{"compound": "monoclinic ZrO2", "space_group": "P21/c", "system": "Ca on Zr's site next to Sr on Zr's site", "method": "r²SCAN", "remark": "the host may rearrange around Ca_Zr–Sr_Zr(0); the host may rearrange around Ca_Zr–Sr_Zr(-2)", "(0/2−) thermodynamic transition level above the valence band edge [eV]": 0.63}
{"compound": "1:2 ordered perovskite Ba3MgNb2O9", "system": "V_O defect, lattice site 6i, frac. coords [0.17, 0.83, 0.67]", "method": "r2SCAN with HSE06 band edges", "remark": "further charges may be stable", "(2+/+) thermodynamic transition level above the valence band edge [eV]": 3.51}
{"compound": "monoclinic In3GaN4", "space_group": "Cm", "system": "V_In defect, 2a (0, 0, 0)", "method": "HSE06", "remark": "further charges may be stable", "(3+/2+) thermodynamic transition level above the valence band edge [eV]": 0.92, "(3+/2+) thermodynamic transition level below the conduction band edge [eV]": 0.10, "(2+/+) thermodynamic transition level above the valence band edge [eV]": 0.92, "(2+/+) thermodynamic transition level below the conduction band edge [eV]": 0.10, "(+/0) thermodynamic transition level above the valence band edge [eV]": 1.02, "donor ionization energy (+/0) [eV]": 0.00}
{"compound": "tetragonal Ba4Sn3O10", "space_group": "I4/mmm", "system": "La_Ba defect, 4e site (0, 0, 0.3)", "method": "r2SCAN with HSE06 band edges", "remark": "further charges may be stable", "(+/0) thermodynamic transition level above the valence band edge [eV]": 3.11, "donor ionization energy (+/0) [eV]": 0.01}
{"compound": "Si", "system": "H_i–Bi_Si center", "method": "HSE06", "remark": "at or just beyond a band edge in HSE06", "(2+/0) thermodynamic transition level above the valence band edge [eV]": -0.07, "(2+/0) thermodynamic transition level below the conduction band edge [eV]": 1.21}
{"compound": "perovskite BaZrS3", "space_group": "Pnma", "system": "V on Zr's site", "method": "r2SCAN+rVV10 with HSE06 band edges", "(+/0) thermodynamic transition level above the valence band edge [eV]": 0.86, "donor ionization energy (+/0) [eV]": 0.95, "acceptor ionization energy (0/−) [eV]": 0.99, "(0/−) thermodynamic transition level below the conduction band edge [eV]": 0.82, "(−/2−) thermodynamic transition level above the valence band edge [eV]": 1.50, "(−/2−) thermodynamic transition level below the conduction band edge [eV]": 0.31}
{"compound": "monoclinic HgZn2Se3", "space_group": "Cc", "system": "Zn_i defect", "method": "HSE06", "remark": "further charges may be stable", "(2+/+) thermodynamic transition level above the valence band edge [eV]": 1.41, "(2+/+) thermodynamic transition level below the conduction band edge [eV]": 0.03, "(+/0) thermodynamic transition level above the valence band edge [eV]": 1.44, "donor ionization energy (+/0) [eV]": 0.00}
{"compound": "cubic Zn3BeTe4", "space_group": "P-43m", "system": "Te_Zn defect", "method": "r2SCAN+rVV10 with HSE06 band edges", "(2+/+) thermodynamic transition level above the valence band edge [eV]": 0.23, "(2+/+) thermodynamic transition level below the conduction band edge [eV]": 2.55, "(+/0) thermodynamic transition level above the valence band edge [eV]": 0.56, "donor ionization energy (+/0) [eV]": 2.21, "acceptor ionization energy (0/−) [eV]": 1.47, "(0/−) thermodynamic transition level below the conduction band edge [eV]": 1.31}
{"compound": "BiSb7Te12", "space_group": "C2/m", "system": "interstitial Bi", "method": "r2SCAN+rVV10 with HSE06 band edges", "remark": "further charges may be stable", "(3+/2+) thermodynamic transition level above the valence band edge [eV]": 0.47, "(3+/2+) thermodynamic transition level below the conduction band edge [eV]": 0.01, "(2+/+) thermodynamic transition level above the valence band edge [eV]": 0.48, "(2+/+) thermodynamic transition level below the conduction band edge [eV]": 0.00, "(+/0) thermodynamic transition level above the valence band edge [eV]": 0.48, "donor ionization energy (+/0) [eV]": 0.00}
{"compound": "orthorhombic Sr3SnAs4", "space_group": "Pnma", "system": "H_i defect", "method": "r2SCAN+rVV10 with HSE06 band edges", "(+/−) thermodynamic transition level above the valence band edge [eV]": 0.48, "(+/−) thermodynamic transition level below the conduction band edge [eV]": 0.67}
{"compound": "orthorhombic Cd3TeS2", "space_group": "Fdd2", "system": "Te_Cd defect, 16b position, fractional coordinates 0.02, 0.08, 0.51", "method": "HSE06", "(2+/+) thermodynamic transition level above the valence band edge [eV]": 0.42, "(2+/+) thermodynamic transition level below the conduction band edge [eV]": 1.25, "(+/0) thermodynamic transition level above the valence band edge [eV]": 0.85, "donor ionization energy (+/0) [eV]": 0.82, "acceptor ionization energy (0/−) [eV]": 1.54, "(0/−) thermodynamic transition level below the conduction band edge [eV]": 0.13}
{"compound": "orthorhombic AgInS2", "system": "In_i defect", "method": "r2SCAN with HSE06 band edges", "remark": "further charges may be stable", "(+/0) thermodynamic transition level above the valence band edge [eV]": 1.58, "donor ionization energy (+/0) [eV]": 0.02}
{"compound": "La2ScAlO6", "space_group": "P21/c", "system": "N on O's site, site 4e at 0.33 0.23 0.04", "method": "DD-RSH-CAM", "remark": "further charges may be stable", "(3+/2+) thermodynamic transition level above the valence band edge [eV]": 2.10, "(3+/2+) thermodynamic transition level below the conduction band edge [eV]": 4.83, "(2+/0) thermodynamic transition level above the valence band edge [eV]": 2.25, "(2+/0) thermodynamic transition level below the conduction band edge [eV]": 4.69, "acceptor ionization energy (0/−) [eV]": 2.93, "(0/−) thermodynamic transition level below the conduction band edge [eV]": 4.00}
{"compound": "beta-Ga2O3", "system": "Sn_Ga–C_O center", "method": "PBE0", "remark": "C_O–Sn_Ga(+5) may not be converged", "(5+/+) thermodynamic transition level above the valence band edge [eV]": 2.37}
{"compound": "okayamalite (Ca2SiB2O7)", "system": "P_Si defect", "method": "HSE06", "remark": "further charges may be stable", "(+/−) thermodynamic transition level above the valence band edge [eV]": 5.48, "(+/−) thermodynamic transition level below the conduction band edge [eV]": 2.24, "(−/3−) thermodynamic transition level above the valence band edge [eV]": 6.87, "(−/3−) thermodynamic transition level below the conduction band edge [eV]": 0.85}
{"compound": "orthorhombic KCuZrS3", "space_group": "Cmcm", "system": "F_S defect, 8f lattice site located at 0, 0.38, 0.55", "method": "HSE06", "remark": "further charges may be stable", "(+/0) thermodynamic transition level above the valence band edge [eV]": 1.47, "donor ionization energy (+/0) [eV]": 0.01}
{"compound": "monoclinic Zn2As2O7", "space_group": "C2/c", "system": "F_O defect, 8f lattice site located at 0.05, 0.35, 0.44", "method": "HSE06", "(+/−) thermodynamic transition level above the valence band edge [eV]": 2.76, "(+/−) thermodynamic transition level below the conduction band edge [eV]": 1.43}
{"compound": "cubic Sc2O3", "space_group": "Ia-3", "system": "vacancy of O next to interstitial H", "method": "HSE06", "remark": "at or just beyond a band edge in HSE06", "(−/2−) thermodynamic transition level above the valence band edge [eV]": 5.75, "(−/2−) thermodynamic transition level below the conduction band edge [eV]": -0.06}
{"compound": "ZnTe", "system": "Al_Zn defect", "method": "HSE06", "remark": "further charges may be stable", "(+/−) thermodynamic transition level above the valence band edge [eV]": 2.26, "(+/−) thermodynamic transition level below the conduction band edge [eV]": 0.06}
{"compound": "KNa2P3O9", "space_group": "P-1", "system": "N on O's site, site 2i at 0.15 0.87 0.35", "method": "r2SCAN with HSE06 band edges", "acceptor ionization energy (0/−) [eV]": 2.58, "(0/−) thermodynamic transition level below the conduction band edge [eV]": 4.58}
{"compound": "monoclinic Be2Sn2As3P", "space_group": "C2", "system": "C_As defect, 4c site (0.25, 0.74, 0.7)", "method": "r2SCAN with HSE06 band edges", "acceptor ionization energy (0/−) [eV]": 0.03, "(0/−) thermodynamic transition level below the conduction band edge [eV]": 1.33}
{"compound": "As2Se3", "space_group": "P-1", "system": "Sn on As's site, site 2i at 0.06 0.13 0.16", "method": "HSE06", "remark": "further charges may be stable", "acceptor ionization energy (0/−) [eV]": 0.54, "(0/−) thermodynamic transition level below the conduction band edge [eV]": 1.36}
{"compound": "trigonal Ba5Ta4O15", "space_group": "P-3m1", "system": "H_i defect", "method": "DD-RSH-CAM", "remark": "further charges may be stable", "(+/−) thermodynamic transition level above the valence band edge [eV]": 5.05, "(+/−) thermodynamic transition level below the conduction band edge [eV]": 0.59}
{"compound": "orthorhombic LaSi2P6", "space_group": "Cmc2_1", "system": "C_P defect, 4a (0, 0.16, 0.72)", "method": "HSE06", "acceptor ionization energy (0/−) [eV]": 0.39, "(0/−) thermodynamic transition level below the conduction band edge [eV]": 1.07}
{"compound": "Zn5Te4S", "space_group": "Imm2", "system": "interstitial Te", "method": "HSE06", "(+/0) thermodynamic transition level above the valence band edge [eV]": 0.01, "donor ionization energy (+/0) [eV]": 1.96}
{"compound": "orthorhombic Y2S3", "space_group": "Pnma", "system": "Y_i defect", "method": "r2SCAN with HSE06 band edges", "remark": "further charges may be stable", "(3+/2+) thermodynamic transition level above the valence band edge [eV]": 1.25, "(3+/2+) thermodynamic transition level below the conduction band edge [eV]": 0.20, "(2+/+) thermodynamic transition level above the valence band edge [eV]": 1.37, "(2+/+) thermodynamic transition level below the conduction band edge [eV]": 0.09, "(+/0) thermodynamic transition level above the valence band edge [eV]": 1.43, "donor ionization energy (+/0) [eV]": 0.02}
{"compound": "orthorhombic BiInS3", "space_group": "Pnma", "system": "F_S defect, 4c site (0.5, 0.25, 0.12)", "method": "r2SCAN+rVV10 with HSE06 band edges", "(+/0) thermodynamic transition level above the valence band edge [eV]": 2.17, "donor ionization energy (+/0) [eV]": 0.01}
{"compound": "ScGeSbO6", "space_group": "P42nm", "system": "Ge on Sb's site", "method": "DD-RSH-CAM", "remark": "further charges may be stable", "acceptor ionization energy (0/−) [eV]": 1.93, "(0/−) thermodynamic transition level below the conduction band edge [eV]": 3.17}
{"compound": "tungstenite (WS2)", "space_group": "P6_3/mmc", "system": "Ni_W defect", "method": "r2SCAN+rVV10 with HSE06 band edges", "(+/0) thermodynamic transition level above the valence band edge [eV]": 0.04, "donor ionization energy (+/0) [eV]": 1.62, "acceptor ionization energy (0/−) [eV]": 0.70, "(0/−) thermodynamic transition level below the conduction band edge [eV]": 0.96, "(−/2−) thermodynamic transition level above the valence band edge [eV]": 1.40, "(−/2−) thermodynamic transition level below the conduction band edge [eV]": 0.26}
{"compound": "tetragonal MgCdSe2", "space_group": "P-4m2", "system": "In_Cd defect", "method": "HSE06", "remark": "further charges may be stable", "(+/0) thermodynamic transition level above the valence band edge [eV]": 2.46, "donor ionization energy (+/0) [eV]": 0.04}
{"compound": "monoclinic V2O3(SeO3)2", "space_group": "P2_1/c", "system": "Mo_V defect, 4e site (0.04, 0.17, 0.43)", "method": "r2SCAN+rVV10 with HSE06 band edges", "(+/0) thermodynamic transition level above the valence band edge [eV]": 2.44, "donor ionization energy (+/0) [eV]": 0.87}
{"compound": "monoclinic ZrSi2O6", "space_group": "C2/c", "system": "F_O defect, 8f lattice site located at 0.14, 0.26, 0.21", "method": "HSE06", "remark": "further charges may be stable", "(+/0) thermodynamic transition level above the valence band edge [eV]": 5.34, "donor ionization energy (+/0) [eV]": 1.44, "acceptor ionization energy (0/−) [eV]": 5.75, "(0/−) thermodynamic transition level below the conduction band edge [eV]": 1.04}